Calculated properties

Ni2MnSe3 (space group P-6m2, #187) by r2SCAN+rVV10 -> largest site-resolved magnetic moment 4.23 μ_B, magnetic polarization J 0.00 T, energy change from FM to the most stable non-FM ordering -67 meV per magnetic atom
LuHfHO3 (space group P2_1, #4) by DFT-PBE -> total magnetic moment per atom 0.00 Bohr magnetons per atom
ordered HfSe1.5Te0.5 (space group Cm, #8), 2D sheet, 1 layer by vdW-DF-C09 (remark: doubtful) -> vacuum work function 5.01 eV
KAgO2 (space group Cmcm, #63) by DFT-r2SCAN -> bulk modulus K 35 GPa
NaLiCoS2 (space group P3m1) by r2SCAN+rVV10 -> largest site-resolved magnetic moment 2.32 μ_B, magnetic polarization J 0.00 T, energy change from FM to the most stable non-FM ordering -61 meV per magnetic atom
LuCoC (space group P4_2/mmc, #131) by DFT-r2SCAN -> volumetric mass density 9.54 g/cm³, D(EF) 0.49 per eV per atom
Al2SeS2 (space group R-3m), (0001) surface by r2SCAN+rVV10 -> γ_surf 0.14 J/m^2
chalcopyrite ZnGeP2 (space group I-42d, #122) by r2SCANh -> calculated smallest direct band-gap energy Eg,dir 2.08 eV, volumetric mass density 4.18 g/cm³, energy relative to the most stable decomposition products -43 meV/atom [measured: smallest direct gap 2.39 eV (300 K, reflectance spectra), density 4.17 g/cm³ (chalcopyrite)]
AgO2 (space group Cccm, #66) by DFT-r2SCAN -> volumetric mass density 5.92 g/cm³, energy relative to the most stable decomposition products 205 meV/atom, E_coh per atom 2.76 eV/atom, D(EF) 0.32 per eV per atom
NiCr2Se2S2 (space group C2/m) by DFT-HSE06 -> calculated bandgap energy 1.50 eV
rock-salt KI by DFT-PBEsol -> bulk modulus K 12 GPa [measured: bulk modulus 12.2 GPa (NaCl structure, 298 K, from single-crystal elastic constants)]
empressite (AgTe), gap: HSE06, wavelength: 589, thickness: 30 by r2SCAN with spin-orbit coupling, by independent particles and with the shift to HSE06's gap -> spread of the absorption onset energy E_onset between polarisations (with SOC) 0.34 eV, linear absorption coefficient at a wavelength of 589 nm including spin-orbit effects 64.79 per μm, upper limit of solar power conversion efficiency (PCE) for a 30 nm film with SOC included 16.2 %, high-frequency dielectric constant in the independent-particle approximation with spin-orbit coupling 18.60
Ga2AlAs3 (space group I-4m2, #119) by PET-OMAD-S (machine-learned potential) -> atomic volume 22.8 Å^3/atom
CsPt3Pb3 (space group R-3m, #166) by DFT-r2SCAN -> atomic volume 29.0 Å^3/atom
fcc Zr by DFT-r2SCAN -> density of electronic states g(E) within roughly 0.2 eV on either side of the Fermi level 1.417 states/eV per atom, mean Fermi velocity ⟨vF⟩ 4.961 10⁵ m/s, energy relative to hcp 57.98 meV/atom
Zr8Fe2Al9 (space group P-6m2, #187) by DFT-r2SCAN -> formation energy -0.49 eV/atom
ordered Sn0.5Si4.5C (space group P3, #143) by HSE06@PBE -> calculated bandgap energy 1.21 eV
LiCaFeF6 (space group P312, #149) by DFT-r2SCAN -> volumetric mass density 3.25 g/cm³, energy relative to the most stable decomposition products -8 meV/atom, E_coh per atom 4.80 eV/atom
ordered Cs0.5Rb0.5Cl (space group P-3m1, #164), +1% biaxial strain in the (0001) plane by DFT-PBEsol -> static relative permittivity 5.9
CdI2-type NiO2, -0.75% biaxial strain in the (0001) plane by DFT-HSE06 -> calculated bandgap energy 2.44 eV
Fe5Co3P4 (space group Pm, #6) by DFT-r2SCAN -> atomic volume 10.9 Å^3/atom
NbRh3 (space group Pm-3m) by DFT-PBEsol -> density of electronic states g(E) within roughly 0.2 eV on either side of the Fermi level 0.551 states/eV per atom, mean Fermi velocity ⟨vF⟩ 5.359 10⁵ m/s, polycrystalline shear modulus in the Voigt-Reuss-Hill approximation 164.7 GPa, VRH Young's modulus 413.8 GPa, C11 444.9 GPa, C12 201.5 GPa
CuSi2P3 (space group Imm2, #44) by DFT-r2SCAN -> rigidity modulus 64 GPa, Young's modulus 159 GPa
Y2BiO3Br3 (space group Pmmn, #59) by r2SCAN+rVV10 -> atomic volume 20.6 Å^3/atom